Computed values

With optPBE-vdW, we obtain for PrFe2C2 (I4/mmm) a net magnetic moment of 0.01 μB per formula unit.
With r2SCAN+rVV10, we obtain for CrTeBr (R3m) (remark: another spin order may be lower) a magnetic moment of 3.0 μB/formula unit.